Q: What does r2SCAN+rVV10 give for monoclinic Li3InBr6 (space group #12)?
A: The total spin moment per formula unit is 0.00 μB.

Task: estimate the r2SCAN meta-GGA result for cubic NaRaCoH6 (space group #216).
Answer: total spin moment per formula unit 0.00 μB

Task: estimate the r2SCAN meta-GGA result for tetragonal Li2Sn3 (space group #123).
Answer: total spin moment per formula unit 0.00 μB

Task: estimate the r2SCAN+rVV10 result for orthorhombic Tl2PbO2 (space group #62).
Answer: total spin moment per formula unit 0.00 μB

Task: estimate the r2SCAN meta-GGA result for rhombohedral Sr2Ca2Ni13 (space group #166) (remark: the magnetic order is undecided).
Answer: total spin moment per formula unit 0.00 μB

Q: What does r2SCAN meta-GGA give for CsIn3Ga2O8 (space group R-3m)?
A: The total spin moment per formula unit is 0.00 μB.

Task: estimate the r2SCAN meta-GGA result for Li2MgTiO4 (space group I4/mmm).
Answer: total spin moment per formula unit 0.00 μB

Task: estimate the BEEF-vdW result for monoclinic V2SnPt2Te10 (space group #8) (remark: another spin order may be lower).
Answer: total spin moment per formula unit 3.26 μB